First-principles data

L21 Co2MnGa by HSE06 (remark: doubtful) -> unit cell volume 216.4 Å³, number of formula units Z 4